DFT results

Formula, Space group, System, Theory, Remark, Result
Ni47Ge17, I4/mmm, no spin, r²SCAN, -, formation enthalpy -0.23 eV/atom
Ag1 Bi1 Ga5, P4/mmm, -, r²SCAN, elastically unstable, elastic stiffness constant C11 69.4 GPa; elastic stiffness constant C12 39.7 GPa; elastic stiffness constant C13 57.7 GPa; elastic stiffness constant C33 94.3 GPa; elastic stiffness constant C44 6.1 GPa; elastic stiffness constant C66 -2.2 GPa
N8 Si5 Zr1, I-4, -, GFN1-xTB (tight binding), doubtful: the cell is unstable against strain in DFT, arithmetic mean of the Voigt and Reuss shear moduli 59.34 GPa; VRH-averaged elastic modulus E 161.6 GPa; C11 249.4 GPa; C12 183.9 GPa; C13 160.9 GPa; C33 241.9 GPa
Ga1 Mg1 O4 V1, Imma, -, r2SCAN+U shifted to the HSE06 gap, -, refractive index n along [100] at λ = 589 nm 1.91; nb(589 nm) 1.95; nc(589 nm) 1.99
Cu3 Pd1 Sr4, Pmm2, -, r²SCAN, -, orbital-resolved DOS at EF for Sr 4d (eV⁻¹ per Sr atom) 0.48; orbital-resolved DOS at EF for Pd 4d (eV⁻¹ per Pd atom) 0.099; orbital-resolved DOS at EF for Cu 3d (eV⁻¹ per Cu atom) 0.053
Ta-terminated ε-Fe2N-type Ta2N (10−11) covered by CoAl (110), -, -, r2SCAN+rVV10, -, "ideal work of separation 4.12 J/m^2; effective work of adhesion min(W_sep, 2γ_metal) 4.12 J/m^2; interfacial distance 1.88 angstrom"
Mn1 Pd15 Ti4, P4/mmm, -, r²SCAN, -, magnetic moment at the Mn site 4.24 Bohr magnetons
Co1 Fe7, R-3m, "(10-11)-oriented surface, Fe termination above Fe, Fe and Co and, on the other side, Fe termination above Fe, Fe, Fe and Co", r²SCAN, -, mean E_surf 2.71 J/m^2; mean tensile surface stress averaged over in-plane directions 2.5 N/m